| formula | symmetry | case | theory | remark | result |
|---|---|---|---|---|---|
| strontium rhodium oxide SrRhO3 | No. 194 | - | TPSS | - | reflectance at 589 nm 18.14 %; refractive index at 589 nm 2.478; extinction coefficient at 589 nm 0.109; refractive index at 193 nm 1.595 |
| In3Al3P5Sb | No. 156 | - | DFT (PBEsol) | - | reflectance at 589 nm 34.74 %; refractive index at 589 nm 3.833; extinction coefficient at 589 nm 0.370; refractive index at 193 nm 1.077; extinction coefficient at 193 nm 2.512 |
| Nb3MoRu2 intermetallic | No. 123 | +1.5% uniaxial strain along [001], other dimensions held | WC | - | reflectance at 589 nm 65.34 %; refractive index at 589 nm 4.091; extinction coefficient at 589 nm 4.615; refractive index at 193 nm 0.848; extinction coefficient at 193 nm 2.954 |
| Pb2FeTaO6 | P4/mmm | -3.6% biaxial strain in the (110) plane | OFR2 | not the ground state; doubtful | reflectance at 589 nm 22.98 %; refractive index at 589 nm 2.813; extinction coefficient at 589 nm 0.262; refractive index at 193 nm 1.991; extinction coefficient at 193 nm 1.829 |